Task: estimate the PBEsol+DMFT result for magnesium nickel antimonide (MgNi4Sb2) (R-3m).
Answer: γ 14.665 mJ/(mol K²)

Task: estimate the r2SCAN meta-GGA result for Ti3V3Sb2 (Pmm2).
Answer: energy above hull (E_hull) 44 meV/atom, E_coh 4.48 eV/atom, total DOS at the Fermi energy 1.05 per eV per atom, unrenormalized Sommerfeld coefficient γ_0 19.76 mJ/(mol K²), crystallographic density D_x 6.78 g/cm3 and formation energy per atom including spin-orbit coupling -0.333 eV/atom

Task: estimate the PBEsol+DMFT result for ordered Ti0.5Hf0.5Ir (P4/mmm).
Answer: γ 3.152 mJ/(mol K²)

Task: estimate the PBEsol+DMFT result for the (10-10) surface of Ni3In intermetallic (P6_3/mmc) (4.6-Å-thick slab).
Answer: γ 37.836 mJ/(mol K²)

Q: What does r2SCAN meta-GGA give for YMgTl (P-62m)?
A: The energy above hull (E_hull) is 0.0 meV/atom, the E_coh is 3.09 eV/atom, the total DOS at the Fermi energy is 0.10 per eV per atom, the unrenormalized Sommerfeld coefficient γ_0 is 0.72 mJ/(mol K²), the crystallographic density D_x is 6.94 g/cm3 and the formation energy per atom including spin-orbit coupling is -0.500 eV/atom.

Q: What does r2SCAN meta-GGA give for calcium aluminum silicide (Ca2AlSi) (Amm2)?
A: The energy above hull (E_hull) is 21 meV/atom, the E_coh is 3.58 eV/atom, the total DOS at the Fermi energy is 0.29 per eV per atom, the unrenormalized Sommerfeld coefficient γ_0 is 2.76 mJ/(mol K²) and the crystallographic density D_x is 2.16 g/cm3.

Q: What does r2SCAN meta-GGA give for BaAu2InGe (P4/nmm)?
A: The energy above hull (E_hull) is 1 meV/atom, the E_coh is 3.64 eV/atom, the total DOS at the Fermi energy is 0.44 per eV per atom, the unrenormalized Sommerfeld coefficient γ_0 is 5.20 mJ/(mol K²), the crystallographic density D_x is 9.84 g/cm3 and the formation energy per atom including spin-orbit coupling is -0.616 eV/atom.

Q: What does r2SCAN meta-GGA give for NbV4Ru5 intermetallic (P4/mmm)?
A: The E_coh is 5.97 eV/atom, the total DOS at the Fermi energy is 0.85 per eV per atom, the unrenormalized Sommerfeld coefficient γ_0 is 20.1 mJ/(mol K²) and the crystallographic density D_x is 9.58 g/cm3.

Q: What does PBEsol+DMFT give for VPb intermetallic (P2_13)?
A: The γ is 8.886 mJ/(mol K²).

Q: What does r²SCAN+DMFT at 600 K with a fixed double counting give for titanium lead carbide (Ti2PbC) (P6_3/mmc)?
A: The magnetic-ion PDOS normalized to the total DOS at the poorer DMFT gap edge (0 when the gap is absent or determined by a wide band) is 0.00 % and the electronic heat capacity coefficient by DMFT is 5.76 mJ/(mol K²).

Q: What does r²SCAN, quasi-harmonic to first order, at constant pressure, with the electrons' part, if any give for carlfriesite (CaTe3O8)?
A: The r2SCAN isobaric heat capacity at 300 K is 230 J/(mol K).

Task: estimate the r2SCAN meta-GGA result for scandium bismuth antimonide (Sc8BiSb5) (I-4).
Answer: energy above hull (E_hull) 25 meV/atom, E_coh 4.35 eV/atom, total DOS at the Fermi energy 0.33 per eV per atom, unrenormalized Sommerfeld coefficient γ_0 10.9 mJ/(mol K²), crystallographic density D_x 5.84 g/cm3 and formation energy per atom including spin-orbit coupling -0.969 eV/atom

Task: estimate the r²SCAN+rVV10 result for amorphous Zr0.54La0.31Hf0.15O1.845 (remark: a learned potential made the glass).
Answer: vibrational contribution to the entropy at 300 K 2.57 k_B per atom and zero-point vibrational energy 62.2 meV/atom

Task: estimate the r2SCAN meta-GGA result for YPd2Sn4 (Pnma).
Answer: energy above hull (E_hull) 52 meV/atom, E_coh 4.14 eV/atom, total DOS at the Fermi energy 0.35 per eV per atom, unrenormalized Sommerfeld coefficient γ_0 5.67 mJ/(mol K²), crystallographic density D_x 8.25 g/cm3 and formation energy per atom including spin-orbit coupling -0.517 eV/atom

Task: estimate the r2SCAN meta-GGA result for ScZrAl2 intermetallic (Pmmm).
Answer: energy above hull (E_hull) 43 meV/atom, E_coh 4.69 eV/atom, total DOS at the Fermi energy 0.66 per eV per atom, unrenormalized Sommerfeld coefficient γ_0 6.24 mJ/(mol K²) and crystallographic density D_x 4.09 g/cm3

Q: What does r2SCAN meta-GGA give for Mn2Ir intermetallic (Cmcm)?
A: The E_coh is 4.94 eV/atom, the total DOS at the Fermi energy is 0.45 per eV per atom, the unrenormalized Sommerfeld coefficient γ_0 is 3.15 mJ/(mol K²), the crystallographic density D_x is 12.1 g/cm3 and the formation energy per atom including spin-orbit coupling is -0.404 eV/atom.